With r2SCAN-L, we obtain for chalcopyrite CuGaSe2 in I-42d an E_form of -0.53 eV atom⁻¹. In the lab, it shows a formation enthalpy of -316.6 kJ/mol, or -0.8203 eV/atom.